Calculations on Na$_2$In$_2$GeS$_6$ (Cc, #9) with r²SCAN yield a unit cell volume (Z = 4) of 1133 Å³ and a volume per atom of 25.74 Å³.

With HSE06, we obtain for Ir$_2$Co$_5$NiGe$_4$ (Fmm2, #42) (remark: doubtful: the cell isn't fully relaxed) a cell volume of 642.8 Å³ and a number of atoms in the cell of 48.

Calculations on Mg2TiIn4 (I4/mmm) with r²SCAN yield a cell volume V of 317.9 Å³ and a number of atoms in the cell of 14.

With r²SCAN, we obtain for MgCrTeO$_6$ (P-31c, #163) a conventional cell volume of 183.4 Å³, a number of atoms in the cell of 18 and a volume per atom of 10.19 Å³.